DFT results

Crystal & Symmetry & Case & Functional & Remark & Result & measured \\
\hline
FeN2Se2 & C2/m & - & r²SCAN+rVV10 & - & net magnetization 0.36 μ_B/atom & - \\
kesterite-type CZGS & - & - & DFT (PBEsol) & without LO-TO splitting & maximum zone-center phonon frequency (no LO-TO splitting) 363 cm⁻¹ & - \\
cubic Ir (100)/orthorhombic WP$_{2}$ (010) stack, coincidence cell 3 & - & - & r²SCAN+rVV10 & - & W$_{sep}$ 3.80 J/m2; shortest interatomic distance across the interface 2.24 Å; work function of the film minus that of the substrate 0.715 eV & - \\
MgNi3Sc4 & Im-3m & - & DFT (PBEsol) & - & isotropic aggregate V$_{P}$ 5.833 km/s; shear sound speed (polycrystalline) 3.239 km/s; Debye temperature derived from elastic moduli 421.4 K & - \\
cubic Co$_{8}$Fe$_{4}$GaSi$_{3}$ & Pm$\bar{3}$m, no. 221 & - & PBEsol+DMFT & - & max. long-lived d moment (PM state) 2.549 Bohr magnetons; largest instantaneous d-shell magnetic moment 2.752 Bohr magnetons & - \\
KZnBi & P63/mmc & - & r²SCAN+rVV10 & - & C$_{abs}$/V of a small sphere in water (400–700 nm) 7.8 μm²/μm³; C$_{abs}$/V of a small sphere in water (700–1350 nm) 2.6 μm²/μm³ & - \\
monoclinic Li$_{3}$Ho$_{2}$YTe$_{6}$ & C2/m, no. 12 & - & r²SCAN+rVV10 & - & volume per atom 28.1 Å^3/atom & - \\
cubic Tl$_{3}$Co(NO$_{2}$)$_{6}$ & Fm$\bar{3}$, no. 202 & - & r²SCAN+U & - & electronic dielectric constant 3.91; ionic dielectric constant 11.5; refractive index 1.98; birefringence Δn 0.000; sub-gap reflectivity R 0.108; electronic polarizability α$_{e}$ 36.1 Å³ per formula unit & - \\
hexagonal LaPdSb & P6$_{3}$/mmc, no. 194 & - & r²SCAN+rVV10 & - & CIELAB lightness 72; a* 8; yellowness (b*) 1; chroma C* 8 & - \\
orthorhombic Pb$_{2}$MgO$_{5}$ & Cmcm, no. 63 & $\mathrm{Li_{Mg}}$ & r²SCAN, against HSE06's band edges & - & donor depth below E$_{c}$ 0.03 eV; energy of the defect's acceptor level (E$_{VBM}$ = 0) 1.42 eV; deepest defect transition level, from the nearer of the VBM and CBM 0.38 eV & - \\
CdCrF6 & R-3 & - & r²SCAN+U & - & net magnetization 0.25 μ_B/atom & - \\
Ge2SeTe & - & sheet, two layers, turned 180°, Se over Te & DFT (LDA) & - & interlayer binding energy E$_{b}$ of the two sheets 0.360 J/m2 & - \\
rhombohedral Cu$_{2}$Ti$_{3}$P$_{6}$TeO$_{24}$ & R3, no. 146 & - & hybrid DFT (HSE06) & - & theoretical band gap 2.12 eV & - \\
tetragonal Sr$_{5}$Sb$_{3}$F & I4/mcm, no. 140 & - & r²SCAN+rVV10 & - & average partial charge on strontium by Bader partitioning 1.41 e; average partial charge on antimony by Bader partitioning -2.05 e; average partial charge on fluorine by Bader partitioning -0.91 e & - \\
cubic BaTeF$_{6}$ & Fm$\bar{3}$m, no. 225 & - & WC & - & reciprocal of the direction-averaged inverse hole effective mass 0.911 m0 & - \\
orthorhombic Li$_{3}$AlF$_{6}$ & - & - & DFT (r2SCAN) & - & phonon frequency ω of the mode with the highest Raman intensity 560 cm⁻¹; percentage share of the strongest Raman line in the spectrum's area 61; scattering efficiency of the strongest Raman line 5.7 ×10⁻⁹ per cm per sr; total Raman efficiency S$_{tot}$ 9.3 ×10⁻⁹ per cm per sr; average ion-clamped dielectric constant 1.93 & - \\
Bi4SnSe7 & P-3m1 & - & r²SCAN+rVV10 & without LO-TO splitting & maximum zone-center phonon frequency (no LO-TO splitting) 181 cm⁻¹ & - \\
monoclinic BiO$_{2}$ & C2/c, no. 15 & ion: O, by: vacancy, directions: 1 & r²SCAN+D4 (on a learned potential's structures, which DFT didn't relax again where its forces were small, with any size correction from that potential's own relaxations) & here with no correction for the supercell's size & E$_{m}$(V_O) along the lowest-barrier path 0.45 eV & - \\
monoclinic Am$_{2}$O$_{2}$(SO$_{4}$) & C2/c, no. 15 & - & DFT (r2SCAN) & - & volume per atom 12.9 Å^3/atom & - \\
orthorhombic Rb$_{2}$AuF & Cmcm, no. 63 & - & hybrid DFT (HSE06) & - & volume per atom 31.5 Å^3/atom & - \\
tetragonal Au$_{2}$InTe & P4/mmm, no. 123 & - & DFT (r2SCAN) & - & product of resistivity and electron mean free path along the least favourable axis 11.8 ×10⁻¹⁶ Ω m² & - \\
Cu3O2 & R-3m & (0001) surface, ending in O over 3 Cu & DFT (r2SCAN) & - & specific surface energy 0.30 J/m2 & - \\
tetragonal YSi$_{2}$TaO$_{8}$ & I$\bar{4}$m2, no. 119 & - & PET-OMAD-S (machine-learned potential) & - & lowest Γ-point phonon frequency excluding acoustic modes (imaginary reported as negative) 121.3 cm⁻¹; κ$_{l}$,avg (300 K) 13.05 W m-1 K-1; lattice thermal conductivity perpendicular to the c axis at room temperature 11.40 W m-1 K-1; lattice thermal conductivity κ$_{L}$ along c at room temperature 16.33 W m-1 K-1; average lattice thermal conductivity of the isotopically pure crystal at room temperature 13.06 W m-1 K-1 & - \\
orthorhombic HfO$_{2}$ & Pbca, no. 61 & - & DFT (r2SCAN) & - & energy above hull (E$_{hull}$) 10 meV/atom; cohesive energy of the solid 7.81 eV/atom; ρ$_{calc}$ 10.09 g cm⁻³; formation energy with SOC -3.787 eV/atom & HfO2 (monoclinic, P21/c): formation enthalpy = -1144.7 kJ/mol (298 K); HfO2 (phase not stated): cohesive energy = 7.815 eV per atom (heats of formation); HfO2 (tetragonal, P42/nmc): density = 10.1 g/cm³ \\
monoclinic K$_{2}$Pb$_{3}$Cl$_{8}$ & C2/m, no. 12 & - & r²SCAN+rVV10 & - & VB1–VB2 splitting 0.00 eV & - \\
monoclinic PbTcCl$_{6}$ & C2/m, no. 12 & - & r²SCAN+rVV10 & - & E(VB) − E(VB−1) in the spin channel of the valence-band maximum 0.07 eV & - \\
rhombohedral LuGaB$_{2}$O$_{6}$ & R$\bar{3}$, no. 148 & - & HSE12s & - & theoretical lowest direct band-gap energy E$_{dir}$ 7.467 eV; reciprocal of the direction-averaged inverse hole effective mass 1.895 m0 & - \\
hexagonal Ti$_{2}$Fe$_{3}$Ir & P6$_{3}$/mmc, no. 194 & - & DFT (r2SCAN) & - & net magnetization 0.89 μ_B/atom & - \\
CdZnS2 & Pna21 & N on S's site, site 4a at 0.07 0.61 0.64 & hybrid DFT (HSE06) & - & transition level ε(+2/+1) measured from the VBM 0.19 eV; transition level ε(+2/+1) measured down from the CBM 2.49 eV; transition level ε(+1/0) measured from the VBM 0.48 eV; transition level ε(+1/0) measured down from the CBM 2.21 eV; transition level ε(0/-1) measured from the VBM 0.61 eV; transition level ε(0/-1) measured down from the CBM 2.08 eV & - \\
monoclinic Tl$_{2}$AgAl$_{3}$Si$_{3}$O$_{12}$ & Cc, no. 9 & - & DD-RSH-CAM with spin-orbit coupling & - & offset of the lowest direct gap above the band gap calculated with DD-RSH-CAM 0.00 eV & - \\
tetragonal Cs$_{2}$TeBr$_{2}$F$_{4}$ & I4/mmm, no. 139 & - & r²SCAN+rVV10 & - & m*$_{DOS}$ (electrons) 6.4 m0; N$_{C}$ (300 K) 4e+20 cm⁻³; CB1–CB2 separation 1.79 eV; valence-band hole effective mass 1.2 m0; m$_{dh}$* 4.4 m0; VB effective density of states at room temperature 2.3e+20 cm⁻³ & - \\
trigonal LaFeIrO$_{6}$ & P312, no. 149 & - & r²SCAN+U and HSE06 & - & highest infrared-active longitudinal optical mode frequency 724 cm⁻¹ & - \\